DFT results

Crystal  Space group  Method  n (E ⊥ c)  n (E ∥ c)
potassium strontium fluorocarbonate  No. 187  DFT (r2SCAN)  1.535  1.427
Mo$_2$Se$_3$S  No. 156  DFT (r2SCAN)  3.971  2.561